First-principles data

With DFT (PBEsol), we obtain for the (10-10) surface of Cu2Si (P-62m) (4.0 Å film) a surface energy of 1.4 J/m^2. Calculations on the (110) Zr2O surface (Pnnm, No. 58) (11.4 Å film) with DFT (PBEsol) yield a surface energy of 2.1 J/m^2. Calculations on the (101) surface of La2CuO2(O2)2 (P-1) with r2SCAN+U+rVV10 yield a surface energy of 0.9 J/m^2. With r2SCAN+rVV10, we obtain for the (20-1) Na3SbO surface (Cm, No. 8) (remark: may be polar) a surface energy of 0.4 J/m^2. With r2SCAN meta-GGA, we obtain for the (100) surface of BaVO2(SeO3)F (Pbca) (ending in O (out of BaO) over Se, O, 2 O, Ba (out of BaO), F, V, O, O, V, F and BaO) a surface energy of 0.4 J/m^2. Calculations on the (001) BiZr4Te3 surface (Pmmn, No. 59) with r2SCAN+D4 yield a surface energy of 0.2 J/m^2. With r2SCAN meta-GGA, we obtain for the (20-21) Ti3N surface (P6322, No. 182) a surface energy of 2.5 J/m^2. With N12, we obtain for the (10-10) SrMgAg2In2 surface (P-3m1, No. 164) (12.3 Å film) (remark: doubtful: it includes the strain energy of another functional's geometry) a surface energy of 0.9 J/m^2. With r2SCAN meta-GGA, we obtain for the (112) surface of D022 TaPd3 (I4/mmm) a surface energy of 2.0 J/m^2. With r2SCAN+rVV10, we obtain for the (10-14) surface of KBiSe2 (R-3m) (ending in Se over KBi) a surface energy of 0.3 J/m^2. Calculations on the (010) Rb2NaMnO4 surface (P21/m, No. 11) (11.9 Å film) with HSE06 hybrid DFT yield a surface energy of 0.3 J/m^2. With r2SCAN meta-GGA, we obtain for the (10-10) KTlBiF6 surface (P31c, No. 159) a surface energy of 0.3 J/m^2.